crystal & space group & method & formation energy relative to the convex hull [meV atom⁻¹] & cohesive energy per atom [eV/atom] & D(E$_{F}$) [per eV per atom] & bare Sommerfeld coefficient [mJ/(mol K²)] & volumetric mass density [g cm⁻³] & E$_{form}$ (SOC) [eV/atom] \\
\hline
orthorhombic Cd7 Th6 & Pbam & r2SCAN meta-GGA & 3 & 3.49 & 0.71 & 21.7 & 10.48 & -0.169 \\
orthorhombic Al2 Au4 Zr1 & Pnma & r2SCAN meta-GGA & 36 & 4.28 & 0.36 & 5.88 & 12.38 & -0.514 \\
hexagonal B1 Bi2 Zr6 & P$\bar{6}$2m & r2SCAN meta-GGA & 0.0 & 5.47 & 0.32 & 6.84 & 8.40 & -0.463 \\
Ba3Au3Zn2 & Cmcm & r2SCAN meta-GGA & 26 & 3.03 & 0.67 & 12.64 & 7.95 & -0.617 \\